| compound | space group | functional | result |
|---|---|---|---|
| TiC (titanium carbide) | P6₃/mmc | DFT (PBE) | unit-cell volume 48.54 Å³; number of formula units Z 2 |
| V₃Se₅ | P-1 | r²SCAN+rVV10 | unit-cell volume (Z = 4) 641.6 Å³ |
| VPO₅ (vanadyl phosphate) | P4/nmm | HSE06+D3 | unit-cell volume (14 atoms) 164.8 Å³ |
| Si₂CGe | Pmn2₁ | PET-OMat-S (machine-learned potential) | unit-cell volume 126.0 Å³; number of atoms in the cell 8 |
| 4H-tin disulfide | - | PBE+D3(BJ) | unit-cell volume (6 atoms) 135.2 Å³ |
| CSi₃ | R3m | DFT (PBEsol) | unit-cell volume (hexagonal axes) 170.5 Å³; number of formula units Z 3 |
| TiCu₄Se₄ | I-42m | DFT (r2SCAN) | unit-cell volume 354.8 Å³; number of atoms in the cell 18 |
| MoV₄C₅ | P-6m2 | DFT (PBE) | unit-cell volume (Z = 1) 93.80 Å³; volume per atom 9.380 Å³ |